Computed values

## (110)-oriented K2SnSe3 surface (P-1), K-terminated, with Se beneath, from the bulk band edges
HSE06 hybrid DFT results
surface electron affinity (EA): 2.65 eV

## Y3Ni2PdIn3 (P-62m)
r2SCAN meta-GGA results
average volume per atom: 20.7 Å3/atom